Computed values

DFT-r2SCAN run on Na₄SnO₃ [Cc, No. 9] finished: net magnetic moment μ = 0.00 μB/atom